DFT results

- YAl7N8 (Cm, no. 8), Ca_{Y}: r2SCAN, against HSE06's band edges EA − EV 1.39 eV, depth of the defect's deepest level from the nearer band edge 1.39 eV, defect PL peak position 2.42 eV, classical capture barrier height in the configuration coordinate diagram 2.05 eV
- Mg3BN3 (P4/mmm, no. 123), P_{i}: r2SCAN, against HSE06's band edges EA − EV 0.51 eV, depth of the defect's deepest level from the nearer band edge 0.51 eV
- BaSr3O4 (Pm-3m, no. 221), Na_{Sr}: r2SCAN, against HSE06's band edges EA − EV 0.53 eV, depth of the defect's deepest level from the nearer band edge 0.53 eV
- Ga3AlP4 (I-42m), Cd on Ga's site: r2SCAN, against HSE06's band edges EA − EV 0.22 eV, depth of the defect's deepest level from the nearer band edge 0.22 eV